First-principles data

With DFT (r2SCAN), we obtain for a (103)-oriented surface of Rh-Pt-Sn compound RhPt₅Sn₂ [I4mm] a surface energy of 1.50 J/m². With DFT (r2SCAN), we obtain for a (011̄2)-oriented surface of La₂LuScO₆ (lanthanum lutetium scandium oxide) [R3] a surface energy of 0.95 J/m².